formula; symmetry; system; theory; remark; result
CdAlAsS; R3m; -; DFT (r2SCAN); -; computed Eg (direct) 1.753 eV
NaAlTe2; I-42d; -; r²SCAN+rVV10; -; cell volume per atom 33.0 Å³ per atom
K₂HgPaI₆; R3; -; r²SCAN+rVV10; -; Js 0.024 T
cadmium sulfide; P6₃mc; Co incorporated on the Cd sublattice (CoCd), site 2a at 0 0 0; r²SCAN+rVV10 with HSE06 band edges; further charges may be stable; "charge-state transition level (0/+1) referenced to the VBM 0.20 eV; donor ionization energy (0/+1) 1.98 eV"
ordered In₀.₂₅Ga₀.₇₅N; P3m1; -; DFT (r2SCAN); -; "maximum thickness-shear-mode (TSM) coupling coefficient k² 2.8 %; largest effective transverse piezoelectric coefficient of a clamped film 0.68 C/m²; maximum harvesting FOM (e31,f)²/(ε_0ε_r) 4.7 GPa"
Sr2LiAuIn4; Amm2; -; HSEsol+SOC; -; N(E) within ~0.2 eV of EF 0.323 states/eV per atom
Sr₂GaO₃Br; P4/nmm; -; r²SCAN+SOC; -; "valence-band spin splitting Δv 0.00 meV; linear spin-splitting coefficient for holes 0.00 eV Å; conduction band spin-splitting energy 0.00 meV; conduction band spin splitting parameter αc 0.00 eV Å"
CaLaCuS3; Pnma; -; r²SCAN+SOC; -; "valence-band spin splitting Δv 0.00 meV; linear spin-splitting coefficient for holes 0.00 eV Å; conduction band spin-splitting energy 0.00 meV; conduction band spin splitting parameter αc 0.00 eV Å"
YMgAu₂; Fm3̄m; -; DFT (r2SCAN); -; "bare plasma frequency ωpl 6.74 eV; square root of the mean-square Fermi velocity 8.67 ×10⁵ m/s; electrical resistivity times electron MFP 9.71 ×10⁻¹⁶ Ω m²"
CdSn₂O₂BrCl; Cm; -; hybrid DFT (HSE06); -; "computed smallest valence-to-conduction band separation at the same k-point 2.98 eV; computed Eg^SOC 2.82 eV; computed direct gap Eg,dir with spin-orbit coupling included 2.96 eV"
RbYCuBr₅; C2/c; -; r²SCAN+rVV10; -; "electric field gradient Vzz at Rb 4.44 ×10²¹ V/m²; ηQ(Rb) 0.31; Rb quadrupolar coupling constant CQ (absolute value) 14.3 MHz; maximum rubidium nuclear quadrupole resonance (NQR) frequency 7.29 MHz; electric field gradient Vzz at Y -1.72 ×10²¹ V/m²; ηQ(Y) 0.94"
K₃LaBi₂O₆; P3̄m1; -; DFT (r2SCAN); -; "E_above_hull 0.0 meV/atom; energy of cohesion 4.31 eV per atom; ρ_calc 5.17 g/cm^3; formation enthalpy with spin-orbit coupling -1.912 eV per atom"